Computed values

Within DD-RSH-CAM, antisite aluminum on the calcium sublattice in dmitryivanovite (CaAl2O4) (site multiplicity 4, Wyckoff letter e, coordinates 0.0 0.21 0.13) (remark: further charges may be stable) is found to have a (+/−) level relative to the valence band maximum of 6.93 eV and a (+/−) level's depth below the conduction band minimum of 1.61 eV.
Al on Sn's site next to Ga on Sn's site in rutile SnO2 in P42/mnm was studied in HSE (remark: the host may rearrange around Al_Sn–Ga_Sn(+1); a lower state of Al_Sn–Ga_Sn(+1) may be missing), where its (+/−) level relative to the valence band maximum equals 0.92 eV and its (+/−) level's depth below the conduction band minimum equals 1.92 eV.
Within r2SCAN with HSE06 band edges, a missing copper atom in sulvanite Cu3VS4 in P-43m, No. 215 is found to have a (0/−) level relative to the valence band maximum of 0.11 eV and a (0/−) level's depth below the conduction band minimum of 1.93 eV.
Experiment gives InAs (F-43m) a defect level above the valence band of 0.02 eV (for Si, acceptor) and a defect level above the valence band of 20 meV (for Si, acceptor, As site). Si on As's site in zinc-blende InAs in F-43m was studied in r2SCAN+rVV10 with HSE06 band edges, where its (0/−) level relative to the valence band maximum equals 0.02 eV and its (0/−) level's depth below the conduction band minimum equals 0.40 eV.
Hydrogen in an interstitial position in Lu2ZrO5 (lutetium zirconium oxide) in Cmcm, No. 63 was studied in DD-RSH-CAM (remark: further charges may be stable), where its (+/−) level relative to the valence band maximum equals 5.30 eV and its (+/−) level's depth below the conduction band minimum equals 2.06 eV.
Within r2SCAN+rVV10 with HSE06 band edges, substitutional nitrogen on the tellurium site in InTe (indium telluride) in R-3m, No. 166 is found to have a (0/−) level relative to the valence band maximum of 0.10 eV and a (0/−) level's depth below the conduction band minimum of 0.86 eV.
Antisite hafnium on the sodium sublattice in Na5Hf2F13 (sodium hafnium fluoride) in C2/m, No. 12 (site 2a: 0 0 0) was studied in r2SCAN with HSE06 band edges, where its (0/−) level relative to the valence band maximum equals 7.96 eV, its (0/−) level's depth below the conduction band minimum equals 1.06 eV, its (−/2−) level relative to the valence band maximum equals 8.98 eV and its (−/2−) level's depth below the conduction band minimum equals 0.04 eV.
Silver in an interstitial position in β-Ga2O3 was studied in r2SCAN with HSE06 band edges, where its (3+/2+) level relative to the valence band maximum equals 0.49 eV, its (3+/2+) level's depth below the conduction band minimum equals 3.69 eV, its (2+/+) level relative to the valence band maximum equals 1.16 eV, its (2+/+) level's depth below the conduction band minimum equals 3.02 eV and its (+/0) level's depth below the conduction band minimum equals 0.03 eV.
Within HSE, substitutional lithium on the strontium site in scheelite-type SrMoO4 is found to have a (+/−) level relative to the valence band maximum of 1.07 eV and a (+/−) level's depth below the conduction band minimum of 4.17 eV.
Within r2SCAN with HSE06 band edges, antisite silicon on the lithium sublattice in NaLi3SiO4 in I41/a, No. 88 (16f (0.03, 0.09, 0.56)) (remark: further charges may be stable) is found to have a (3+/+) level relative to the valence band maximum of 3.98 eV and a (3+/+) level's depth below the conduction band minimum of 2.49 eV.
Antisite rubidium on the bismuth sublattice in Rb2Bi2(SeO3)3F2 in Cm, No. 8 (site 2a: 0.71 0 0.18) was studied in HSE (remark: further charges may be stable), where its (−/2−) level relative to the valence band maximum equals 0.71 eV and its (−/2−) level's depth below the conduction band minimum equals 3.81 eV.
Substitutional niobium on the titanium site in geikielite (MgTiO3) in R-3, No. 148 was studied in HSE, where its (+/0) level relative to the valence band maximum equals 4.40 eV, its (+/0) level's depth below the conduction band minimum equals 0.91 eV, its (0/−) level relative to the valence band maximum equals 4.90 eV and its (0/−) level's depth below the conduction band minimum equals 0.41 eV.